DFT results

formula & space group & system & functional & remark & result \\
\hline
Ca$_{3}$AlSb$_{3}$ & Pnma, No. 62 & neutral aluminum vacancy ($\mathrm{V_{Al}}$) & r2SCAN+rVV10 & unsure & vacancy-induced change in total magnetic moment 0.00 μB \\
glassy 76SnO$_{2}$·19.8WO$_{3}$·4.2In$_{2}$O$_{3}$ & - & - & r2SCAN+rVV10 & a learned potential made the glass & material density 6.374 g/cm3; Young's modulus (Y) 90.600 GPa; ⟨CN_cation⟩ 5.622; average bond length 2.029 Å; energy of formation from the elements -1.821 eV/atom \\
beta-MoB$_{2}$ (10-14) & - & - & r2SCAN & - & WF 4.76 eV \\
Ba2Ga3Al5 & P-4m2 & - & r2SCAN & - & orbital-resolved DOS at E$_{F}$ for Ba 5d (eV⁻¹ per Ba atom) 0.18; orbital-resolved DOS at E$_{F}$ for Ga 4s (eV⁻¹ per Ga atom) 0.038; orbital-resolved DOS at E$_{F}$ for Ga 4p (eV⁻¹ per Ga atom) 0.18; orbital-resolved DOS at E$_{F}$ for Al 3p (eV⁻¹ per Al atom) 0.17 \\
Sr4RhO6 & R-3c & (11-20) surface, ending in 2 Sr over 2 O, from the bulk band edges & r2SCAN & - & surface electron affinity (EA) 2.75 eV \\
BN & F-43m & vacancy of N next to interstitial H & PBE0 & the atom fills the vacancy; v_N–H_i can rearrange into a lower defect; v_N can rearrange into a lower defect & pairing energy (($\mathrm{V_{N}}$-$\mathrm{H_{i}}$)$^{2+}$ formed from $\mathrm{V_{N}}^{+}$ + $\mathrm{H_{i}}^{+}$, positive = bound) 3.28 eV \\
AgCuPu$_{2}$O$_{8}$ & P-1, No. 2 & - & r2SCAN & - & hole effective mass m$_{h}$* at 15° from the b* axis 3.3 m₀; m$_{h}$* (18° from a*) 4.7 m₀; hole effective mass m$_{h}$* at 18° to the [111] axis 10 m₀ \\
wolframite-type ScNbO4 & P2/c & N on O's site, site 4g at 0.28 0.39 0.06, in the growth that favours it most & r2SCAN with HSE06 band edges & further charges may be stable & formation energy with the Fermi level at midgap 2.24 eV \\
Zr2NiGe2 & C2/m & - & r2SCAN & - & elastic constant C$_{46}$ 3.4 GPa \\
Sc$_{2}$Ir$_{2}$O$_{7}$ & Fd-3m, No. 227 & - & r2SCAN & - & ε′(633 nm) 4.7; imaginary dielectric function ε$_{2}$(633 nm) 0.13 \\
Na$_{2}$Cd$_{2}$IrO$_{6}$ & C2/m, No. 12 & - & r2SCAN & - & conduction-band density-of-states effective mass 3.9 m₀; effective density of states in the conduction band at 300 K 1.9e+20 cm⁻³; energy offset of the next same-spin conduction band 0.26 eV; m$_{h}$* 2.7 m₀; effective hole mass for density of states calculations 4.7 m₀; valence band effective density of states N$_{v}$ at 300 K 2.6e+20 cm⁻³ \\
YbHf2H7 & I4mm & - & r2SCAN & - & imaginary part of the dielectric constant due to interband transitions at 0.5 eV 35; imaginary part of the dielectric constant due to interband transitions at 0.75 eV 41; imaginary part of the dielectric constant due to interband transitions at 1 eV 25; imaginary part of the dielectric constant due to interband transitions at 1.25 eV 20; imaginary part of the dielectric constant due to interband transitions at 1.5 eV 18; imaginary part of the dielectric constant due to interband transitions at 2 eV 11 \\
LiAlGeSe$_{4}$ & I-4, No. 82 & - & r2SCAN+rVV10 & - & dimensionless Fröhlich parameter α (electrons) 0.71; binding energy of the large electron polaron 26.8 meV; electron large-polaron effective mass 0.585 m₀; zero-frequency permittivity ε(0) used in polaron modelling 8.2 \\
Zn2GaAl2 & C2/m & - & r2SCAN & - & DOS at the Fermi level 0.35 per eV per atom \\
C$_{17}$H$_{15}$BrN$_{2}$O$_{3}$ & P-1, No. 2 & - & r2SCAN+rVV10 & - & m$_{h}$* along [1−1−1] 2.2 m₀; hole effective mass m$_{h}$* at 16° to the [11−1] axis 49 m₀ \\
SrPdGe2Si & I4mm & - & r2SCAN & - & EFG tensor eigenvalue V$_{zz}$ for Sr 2.41 ×10²¹ V/m²; asymmetry parameter of the electric field gradient at Sr 0.00; abs(C$_{Q}$) for Sr 17.8 MHz; position of the highest-frequency peak in the strontium NQR spectrum 2.96 MHz; EFG tensor eigenvalue V$_{zz}$ for Pd -3.84 ×10²¹ V/m²; asymmetry parameter of the electric field gradient at Pd 0.00 \\
MoPt$_{3}$Al$_{2}$ & P4/mmm, No. 123 & - & HSE06 & - & softest optical mode frequency at q = 0 (negative if unstable) 49.18 cm⁻¹ \\
perovskite CaHfS$_{3}$ (001) & - & terminated by 2 S over S & r2SCAN & - & E$_{surf}$ 0.74 J/m2 \\
CsRbMgBr$_{4}$ & P2$_{1}$/m, No. 11 & - & HSE06 & - & calculated band-gap energy 5.35 eV \\
C18H12N2O6 & P-1 & - & r2SCAN+rVV10 & - & N 2p orbital occupancy per atom 1.9; centroid of the occupied N 2p PDOS (E$_{VBM}$ = 0) -8.05 eV \\
YVOSe$_{2}$ & C2/m, No. 12 & lanthanum dopant on an yttrium site ($\mathrm{La_{Y}}$), 1 in 6 & PBEsol+DMFT & - & largest lasting magnetic moment of any d shell in the paramagnetic regime 2.187 μB; highest instantaneous on-site magnetic moment of the d electrons 2.550 μB \\
CsBSe$_{2}$ & C2/c, No. 15 & - & r2SCAN+rVV10 & - & conduction-band density-of-states effective mass 1.4 m₀; effective density of states in the conduction band at 300 K 4.4e+19 cm⁻³; energy distance from the lowest conduction band to the next 0.63 eV; m$_{h}$* 1.4 m₀; effective hole mass for density of states calculations 3.1 m₀; valence band effective density of states N$_{v}$ at 300 K 1.4e+20 cm⁻³ \\
Ti$_{2}$Rh & I4/mmm, No. 139 & -2.4% biaxial strain in the (001) plane & r2SCAN & - & strain along the (001) plane normal 2.586 % \\
Mn$_{2}$P$_{3}$O$_{10}$ & P-1, No. 2 & - & r2SCAN+U & - & Mn 3d orbital occupancy per atom 5.0; centroid of the occupied Mn 3d PDOS (E$_{VBM}$ = 0) -2.71 eV; P 3p orbital occupancy per atom 1.1; centroid of the occupied P 3p PDOS (E$_{VBM}$ = 0) -6.26 eV; O 2p orbital occupancy per atom 5.0; centroid of the occupied O 2p PDOS (E$_{VBM}$ = 0) -3.82 eV \\